Within r2SCAN+rVV10, LaMg₃As₃ [R-3] is found to have an E_hull of 31 meV atom⁻¹, a cohesive energy of 3.74 eV per atom and a density ρ of 4.05 g/cm^3.